Computed values

Cu2Ga2Te3S (C2), Ni on Cu's site by the study of a defect (r2SCAN+rVV10, along one configuration coordinate) → HR factor of the defect 6.2, RT width of the acceptor PL band 0.20 eV